Simulation summary

Compound	Space group	Method	Result
Be3N2	Pn-3m	r2SCAN	unit-cell volume 66.50 Å³; number of formula units Z 2
ZrTaSi	P4/nmm	r2SCAN	unit-cell volume 108.8 Å³; number of atoms in the cell 6
tetragonal YOI	P4/nmm	r2SCAN	unit-cell volume 148.0 Å³; number of formula units Z 2
MgTeO4	I41md	r2SCAN	unit-cell volume (24 atoms) 265.0 Å³